NiCoFe in I4mm, tetragonal by PBEsol => unit-cell volume 64.02 Å³, number of formula units Z 2, volume per atom 10.67 Å³
Ag$_{3}$CaSrBaO$_{6}$ in Cm, monoclinic by LDA => conventional cell volume (Z = 2) 344.3 Å³
Cu$_{2}$GeAs$_{2}$ in I$\bar{4}$2d, tetragonal by PBEsol => conventional cell volume (20 atoms) 366.1 Å³
NiFe$_{5}$Co$_{4}$ in P2/m, monoclinic by EAM (force field) (remark: doubtful) => cell volume V 114.0 Å³, number of formula units Z 1
Co$_{5}$V in Cmmm, orthorhombic by PBEsol (remark: doubtful) => unit-cell volume 125.8 Å³, number of atoms in the cell 12
ZrSi$_{7}$ in Fm$\bar{3}$m, cubic by HSEsol => volume of the unit cell (32 atoms) 472.1 Å³
SnAlAgO$_{4}$ in I$\bar{4}$, tetragonal by PBEsol => volume of the conventional unit cell 657.2 Å³, number of formula units Z 6
LaHfBiO6 in P312 by r²SCAN => unit-cell volume (Z = 1) 136.3 Å³
BiLuTeS$_{2}$ in R3m, rhombohedral by r2SCAN+rVV10 => cell volume V (hexagonal axes, Z = 3) 406.5 Å³
ZrSr$_{5}$BaO$_{8}$ in Immm, orthorhombic by PBEsol => cell volume (30 atoms) 530.2 Å³, volume per atom 17.67 Å³
Pd4Se in P-421c by PBEsol => cell volume (Z = 2) 153.9 Å³
Pd$_{7}$CaSb in P4/mmm, tetragonal by r²SCAN => unit cell volume 310.7 Å³, number of atoms in the cell 18, volume per atom 17.26 Å³